Simulation summary

In₂Ra₃O₅Br₂ (I4/mmm, #139)
functional: r²SCAN
minimum indium–oxygen bond distance d_min: 2.07 Å
minimum radium–oxygen bond distance d_min: 2.80 Å
minimum radium–bromine bond distance d_min: 3.35 Å

NaHS (P4/nmm)
functional: HSE06+D3
V/N: 19.1 A^3/atom

Zn₂SrAsN (Cmcm, #63)
functional: r²SCAN
stiffness matrix element C11: 152 GPa
stiffness matrix element C12: 29.5 GPa
stiffness matrix element C13: 51.7 GPa
stiffness matrix element C22: 162 GPa
stiffness matrix element C23: 44.0 GPa
stiffness matrix element C33: 131 GPa

Y₄SnS₇ (P-3m1, #164)
functional: r²SCAN+rVV10
V/N: 25.2 A^3/atom

Ni₅Si (Pmmn, #59), neutral nickel vacancy (site 2 of 3), 24-atom cell
functional: r²SCAN
mean density of states in a window of roughly ±0.4 eV centred on E_F: 0.941 states/eV per atom
spin polarization P close to the Fermi level: -39.16 %
largest local magnetic moment (spin contribution): 0.454 Bohr magnetons

Tl₂TaTi₃C₂ (P3m1, #156), at 1.5 GPa
functional: r²SCAN+SOC
mean density of states in a window of roughly ±0.2 eV centred on E_F: 0.335 states/eV per atom

In₂MgO₄ (Fd-3m, #227), on the lattice of CdIn2O4
functional: HSE06
calculated bandgap energy: 3.05 eV

Pd₅MgP (P4/mmm, #123)
functional: r²SCAN
energy of the highest-frequency phonon mode: 42 meV

Ga₁.₈₇₅Sb₀.₁₂₅O₃ (C2/m, #12), randomly mixed alloy
functional: HSE06
calculated band gap with SOC: 2.23 eV

non-crystalline Zn₂₇.₅Ge₁₂.₉In₂.₆O₅₇.₁
functional: r²SCAN+rVV10
remark: a learned potential made the glass
minimum thermal conductivity κ_min at room temperature from the Cahill model: 0.95 W/m·K
high-temperature limit of the Cahill-Pohl minimum thermal conductivity: 1.1 W/m·K
v_L: 5.03 km s⁻¹
transverse sound velocity v_t: 2.50 km s⁻¹

CrP (Pnma, #62), (001) face, terminated by P over Cr
functional: r²SCAN
scalar surface stress ½ Tr f (positive if tensile): -0.5 N/m

AlGaIn₂Te₄ (C2, #5)
functional: HSE06
optical permittivity ε_opt: 13.3
refractive index: 3.65
Δn: 1.026
electronic zero-frequency reflectivity R(0): 0.325
electronic polarizability α_e: 49.9 Å³ per formula unit

Ga₂SrSe₄ (Cccm, #66), at 600 K
functional: r²SCAN+rVV10
median speed of heat-carrying phonons along the lowest-κ direction: 1.4 km s⁻¹
median lifetime of the phonons responsible for heat conduction along the hardest heat-flow direction: 7.9 ps

Ir₂Y₃Si₂ (Pbcm, #57)
functional: r²SCAN
minimum iridium–silicon bond distance d_min: 2.43 Å
minimum yttrium–iridium bond distance d_min: 2.87 Å
minimum yttrium–silicon bond distance d_min: 2.93 Å

Ca2Tm6CP6 (Fm-3m), (111) surface
functional: r²SCAN
surface energy σ: 0.91 J m⁻²

FeMn₂BaSi₂O₉ (C2, #5)
functional: r²SCAN+U shifted to the HSE06 gap
RI (long-wavelength limit): 1.90
optical permittivity ε_opt: 3.59
optical constant n at 589 nm: 2.00
long-wavelength refractive-index anisotropy: 0.078
birefringence value (Δn) at λ = 589 nm: 0.144
direct absorption onset at α = 1 μm⁻¹: 2.31 eV

NaCs₂PCl₆ (Fm-3m, #225)
functional: r²SCAN+rVV10
Cs 5p orbital occupancy per atom: 6.0
Cs 5p-band center vs. VBM (occupied states): -6.81 eV
P 3p orbital occupancy per atom: 2.3
Cl 3p orbital occupancy per atom: 5.5
Cl 3p-band center vs. VBM (occupied states): -2.25 eV

Sn₃NiLi₂O₈ (R-3m, #166)
functional: r²SCAN+U
magnitude of the spin contribution to the nickel magnetic moment in the presence of SOC: 1.69 Bohr magnetons

Cu6GeMoS8 (P63mc)
functional: r²SCAN
electron effective mass m*: 6.90 m_0

vysotskite (PdS) (P4₂/m, #84), hydrogen interstitial
functional: r²SCAN with HSE06 band edges
trap level E_t − E_v (+/0): 0.83 eV
trap depth E_c − E_t (+/0): 0.02 eV

AlSc₂Y₂N₅ (R3m, #160), +1% uniaxial strain along [1-100]
functional: PET-OMAD-S+D3(BJ) (machine-learned potential)
frequency of the lowest Γ-point optical mode (negative values denote imaginary frequencies): 107.1 cm^-1

AuPt₂B₂ (I4/mmm, #139)
functional: r²SCAN
E_f: -0.16 eV/atom

Ga₆IrRuBa₂ (Fm-3m, #225)
functional: r²SCAN
B_0: 84 GPa

Pb₂TlKCl₆ (R3, #146)
functional: LDA
electron effective mass m*: 0.92 m_0

chalcopyrite InCuSe₂, interstitial copper
functional: a hydrogen-like model (on r²SCAN's band mass)
remark: a hydrogen-like estimate
donor ionization energy: 0.00 eV
deepest defect level measured from the nearest band edge: 0.00 eV

AuPdY (Cmcm, #63), (001) face
functional: r²SCAN
work function: 4.21 eV

Ir₂ScY (Fm-3m, #225)
functional: r²SCAN
DOS at E_F with SOC: 0.29 per eV per atom
SOC-corrected cohesive energy: 6.13 eV/atom

Cu₃Ag₂Pt (P2/m, #10)
functional: r²SCAN
density: 11.87 g cm⁻³
avg. NN distance r_NN: 2.577 Å
lattice constant a: 4.475 Å
unit cell dimension b: 2.810 Å
cell parameter along the c axis: 6.760 Å
conventional-cell β: 98.17 deg

K3AuO2 (Ibam)
functional: LDA
V/N: 18.8 A^3/atom

defect chalcopyrite In₂HgTe₄ (I-4, #82)
functional: PBE
lattice constant a: 6.408 Å
cell parameter along the c axis: 12.691 Å
lab value: a = 6.186, c = 12.37 Å (defect chalcopyrite (uncertain), 298 K)

VAlGa₂O₆ (C2/c, #15)
functional: r²SCAN+U
lattice vibrational free energy at 50 K: 79 meV atom⁻¹
lattice vibrational free energy at 100 K: 78 meV atom⁻¹
lattice vibrational free energy at 200 K: 72 meV atom⁻¹
lattice vibrational free energy at 298 K: 60 meV atom⁻¹
lattice vibrational free energy at 600 K: -10 meV atom⁻¹
lattice vibrational free energy at 1000 K: -158 meV atom⁻¹

Sn₂CaO₃ (Pnma, #62)
functional: HSE06
calculated minimum direct band gap: 2.46 eV
calculated band gap with SOC: 2.42 eV
density: 4.75 g cm⁻³
formation energy with respect to competing phases: 93 meV atom⁻¹